DFT results

Formula, Symmetry, Functional, Volume [Å³/atom]
Cs3BaSbTe, P3m1, r2SCAN+rVV10, 44.6
FeNiB2, Pmc21, DFT-r2SCAN, 8.0
Pa2C2O, P-3m1, DFT-r2SCAN, 14.8
In3Hf4Ta3O20, P-1, r2SCANh, 11.4